First-principles data

Within PBEsol, indium metal (Cmcm, No. 63) is found to have a unit-cell volume of 103.0 Å³, a number of atoms in the cell of 4 and a volume per atom of 25.75 Å³.